W2SSe3 (space group P3m1) | rev-vdW-DF2 | cell volume V 119.4 Å³ | number of formula units Z 1
CsInBiH (space group P3m1) | DFT-r2SCAN | conventional cell volume 134.8 Å³ | number of formula units Z 1
S (space group P3221) | PBE+D3(BJ) | volume of the conventional unit cell (3 atoms) 71.50 Å³
HfZr2TiN4 (space group Pmm2) | DFT-r2SCAN | unit-cell volume (8 atoms) 90.95 Å³
Ba2GaNbO6 (space group P-3m1) | r2SCANh | unit cell volume (Z = 3) 403.8 Å³
rock-salt HfN (space group Fm-3m) | DFT (LDA) | cell volume (Z = 4) 89.16 Å³ | volume per atom 11.15 Å³
RbCo2F7 (space group P2/c) | r2SCAN+U | unit cell volume 275.8 Å³ | number of formula units Z 2 | volume per atom 13.79 Å³
Mg2Ge2As3P (space group C2) | DFT-r2SCAN | cell volume V (16 atoms) 383.5 Å³
KSbSeS (space group P1) | r2SCAN+rVV10 | unit cell volume 238.5 Å³ | number of formula units Z 2 | volume per atom 29.81 Å³
RuPt3Cu2Al2 (space group Fmmm) | DFT-PBEsol | unit cell volume (32 atoms) 427.8 Å³
LiFeI4 (space group P-42c) | r2SCAN+U+rVV10 | volume of the conventional unit cell (Z = 2) 454.8 Å³ | volume per atom 37.90 Å³
LuBiO4 (space group P21/c) | PET-MAD-S 1.6 (machine-learned potential) | cell volume V 312.4 Å³ | number of atoms in the cell 24
HfMgTi2Sb2 (space group I4mm) | SevenNet-0 (machine-learned potential) | unit cell volume 252.5 Å³ | number of formula units Z 2 | volume per atom 21.04 Å³
BaSrTi2O6 (space group Cm) | DFT-PBEsol | unit-cell volume (20 atoms) 245.0 Å³
Fe2PtNi (space group Pmmm) | DFT-r2SCAN | unit cell volume 50.50 Å³ | number of formula units Z 1
PbGdCuS3 (space group Cmcm) | DFT-r2SCAN | unit-cell volume 530.2 Å³ | number of formula units Z 4
KAuS2 (space group Cmcm) | DFT-HSE06 | cell volume V (16 atoms) 514.5 Å³
C9H16B10O (space group P-1) | r2SCAN+rVV10 | volume of the conventional unit cell 639.4 Å³ | number of formula units Z 2
Cs3TaTe4 (space group I-43m) | DFT-PBE | cell volume 811.2 Å³ | number of formula units Z 2
RbK2Cu3Sb2 (space group R-3m) | DFT-r2SCAN | volume of the conventional unit cell (hexagonal axes) 693.5 Å³ | number of atoms in the cell 24
TaNbN2 (space group P4/mmm) | PET-OMat-S (machine-learned potential) | conventional cell volume (4 atoms) 43.70 Å³
SnGe3Si2Sb8 (space group Pm) | DFT-PBEsol | unit cell volume 409.4 Å³ | number of formula units Z 1 | volume per atom 29.24 Å³
Zr2Nb3Al (space group R-3m) | DFT-r2SCAN | unit cell volume (hexagonal axes) 353.3 Å³ | number of formula units Z 3
V5GaGe2 (space group I4/mcm) | DFT-r2SCAN | cell volume (32 atoms) 445.4 Å³
AgSbTe (space group P2/c) | r2SCAN+rVV10 | unit-cell volume (Z = 4) 366.6 Å³
tetragonal scheelite BiVO4 | DFT-HSE06 | unit-cell volume 303.6 Å³ | number of atoms in the cell 24
In4Al3P7 (space group R3m) | r2SCAN+D3(BJ)-ATM+SOC | volume of the unit cell (hexagonal axes, Z = 3) 973.2 Å³
GaAl3P3Sb (space group Amm2) | DFT-PBEsol | volume of the conventional unit cell 358.1 Å³ | number of formula units Z 2 | volume per atom 22.38 Å³
LaCBr (space group C2/m) | r2SCAN+rVV10 | conventional cell volume 302.3 Å³ | number of formula units Z 4 | volume per atom 25.19 Å³
ZrPt2S6 (space group C2/m) | r2SCAN+D3(BJ) | unit-cell volume (Z = 2) 369.2 Å³ | volume per atom 20.51 Å³
Zn2Ge2P3Sb (space group C2) | DFT-r2SCAN | unit cell volume 348.8 Å³ | number of formula units Z 2
ScAsO4·H2O (space group P-1) | DFT-r2SCAN | unit cell volume 202.0 Å³ | number of formula units Z 2 | volume per atom 11.22 Å³